Q: What does r2SCAN+rVV10 with HSE06 band edges give for Fe on the Ge site in monoclinic SnGeS$_{3}$ (space group No. 14) (remark: further charges may be stable)?
A: The unpaired-spin count for q = -1 is 5 and the unpaired-spin count for q = -2 is 4.

Q: What does r2SCAN+rVV10 with HSE06 band edges give for Mg on the Bi site in orthorhombic BiO$_{4}$I (space group No. 29)?
A: The unpaired-spin count for q = +3 is 0.00, the unpaired-spin count for q = +2 is 1, the unpaired-spin count for q = +1 is 0.00 and the unpaired-spin count for q = -1 is 0.00.

Q: What does r2SCAN with HSE06 band edges give for a K vacancy in trigonal K$_{2}$TeO$_{3}$ (space group No. 147) (at (0, 0, 0.5) on the 1b Wyckoff position) (remark: further charges may be stable)?
A: The unpaired-spin count for q = 0 is 1 and the unpaired-spin count for q = -1 is 0.00.

Task: estimate the r2SCAN with HSE06 band edges result for Mn on the Mg site in tetragonal MgK$_{2}$H$_{4}$ (space group No. 139).
Answer: unpaired-spin count for q = +3 2, unpaired-spin count for q = 0 5 and unpaired-spin count for q = -1 4